Simulation summary

## intermetallic Zr10VBi5 in I422
r2SCAN results
unit cell volume: 735.7 Å³
number of atoms in the cell: 32

## Mg2SeTe in P4/mmm
MS2 results
unit cell volume: 93.03 Å³
number of atoms in the cell: 4
volume per atom: 23.26 Å³

## vacancy-ordered double perovskite cesium hexaiodoplatinate
LDA results
unit cell volume: 1337 Å³
number of formula units Z: 4
volume per atom: 37.15 Å³

## barium neptunium oxide (BaNpO3) in Pnma
r2SCAN+U results
unit cell volume: 342.2 Å³
number of atoms in the cell: 20